First-principles data

compound, symmetry, theory, energy above the convex hull [meV atom⁻¹], energy of cohesion [eV/atom], calculated density [g/cc]
C13H13N5O, "P-1, no. 2", r2SCAN+rVV10, 190, 5.01, 1.53